SevenNet-0 (machine-learned potential) run on NaV4BiO8 (space group R3m, no. 160) (remark: doubtful: it relaxed to a cell whose proportions differ from the given one's by over 8%) finished: cell volume (hexagonal axes, Z = 3) = 528.1 Å³
DFT-r2SCAN run on Pt2Ti13N12 (space group P-3m1, no. 164) finished: cell volume (27 atoms) = 275.1 Å³
DFT-r2SCAN run on LiGaSiTe4 (space group I-4, no. 82) finished: cell volume (Z = 2) = 449.1 Å³
SevenNet-l3i5 (machine-learned potential) run on CsTlF3 (space group Fm-3m, no. 225) finished: cell volume (Z = 8) = 927.0 Å³
DFT-r2SCAN run on NaK2I3 (space group C2/m, no. 12) finished: cell volume = 489.1 Å³, number of formula units Z = 2
DFT-r2SCAN run on Fe2PdGe (space group P4/mmm, no. 123) finished: cell volume = 53.80 Å³, number of atoms in the cell = 4
DFT-r2SCAN run on SiSn (space group P63mc, no. 186) finished: cell volume = 108.7 Å³, number of formula units Z = 2
PET-MAD-S 1.6+D3(BJ) (machine-learned potential) run on Na2PdBr6 (space group R-3, no. 148) finished: cell volume (hexagonal axes) = 723.8 Å³, number of atoms in the cell = 27
PET-OMAD-S (machine-learned potential) run on AgCu5 (space group P4/mmm, no. 123) finished: cell volume (6 atoms) = 73.59 Å³
PET-OMat-S (machine-learned potential) run on cubic perovskite CsHgF3 (space group Pm-3m, no. 221) finished: cell volume = 102.0 Å³, number of formula units Z = 1
MACE-MPA-0 (machine-learned potential) run on Mg4La2NdPd4 (space group Immm) finished: cell volume (22 atoms) = 504.6 Å³, volume per atom = 22.94 Å³
r2SCAN+D4 run on CsCuO (space group I4/mmm) finished: cell volume = 579.8 Å³, number of formula units Z = 8
DFT-r2SCAN run on TiPtSi (space group F-43m) finished: cell volume = 202.3 Å³, number of formula units Z = 4
DFT-PBEsol run on HfZrTi2O8 (space group Pm, no. 6) finished: cell volume = 135.8 Å³, number of atoms in the cell = 12
WC run on Ba2BiBr (space group R-3m, no. 166) finished: cell volume (hexagonal axes) = 494.8 Å³, number of atoms in the cell = 12
DFT-r2SCAN run on KNaSn2Cl6 (space group R3, no. 146) finished: cell volume (hexagonal axes) = 969.1 Å³, number of formula units Z = 3
DFT-PBE run on Zn3SSeTe (space group P3m1) finished: cell volume = 146.1 Å³, number of formula units Z = 1
DFT-r2SCAN run on rock-salt GdP finished: cell volume (Z = 4) = 189.5 Å³
DFT (LDA) run on Hf3Sc2Zn (space group P4/mmm, no. 123) finished: cell volume = 118.2 Å³, number of atoms in the cell = 6
PET-OMat-S (machine-learned potential) run on pyrochlore-type La2Zr2O7 finished: cell volume = 1280 Å³, number of atoms in the cell = 88
MACE-MPA-0 (machine-learned potential) run on Hf5CN4 (space group C2/m, no. 12) finished: cell volume (Z = 2) = 235.3 Å³
DFT-PBEsol run on MgZn3O4 (space group P21/m) finished: cell volume = 153.8 Å³, number of atoms in the cell = 16
PET-OMat-S (machine-learned potential) run on In4HgTe3 (space group Fmmm) finished: cell volume (Z = 4) = 998.5 Å³, volume per atom = 31.20 Å³
HSEsol run on Sc24PoTe12S23 (space group Pmm2, no. 25) finished: cell volume (60 atoms) = 1475 Å³, volume per atom = 24.59 Å³